First-principles data

triclinic zirconium niobium tantalum silicide (Zr$_3$NbTa$_6$Si$_8$) in #1
functional: MACE-MPA-0 (machine-learned potential)
E$_f$: -0.75 eV atom⁻¹

LaCuPF in P4/nmm
functional: r²SCAN
ω$_p$: 0.64 eV
rms electron group velocity at E$_F$: 2.33 ×10⁵ m/s
figure of merit ρ$_{0λ}$: 316 ×10⁻¹⁶ Ω m²
ω$_p$,min: 0.30 eV
maximum plasma frequency: 0.75 eV
product of bulk resistivity and mean free path (ρ$_{0λ}$) along the optimal axis: 233 ×10⁻¹⁶ Ω m²

TaNb3(PO4)6 in R3
functional: r²SCAN
N$_v$ at 300 K: 4.8e+20 per cm³
energy offset ΔE to the next same-spin valence band: 0.01 eV

orthorhombic lithium ruthenium oxide (LiRuO$_4$) in #63
functional: r²SCAN
magnetization: 0.15 T
spin polarization P at the Fermi energy: 100 %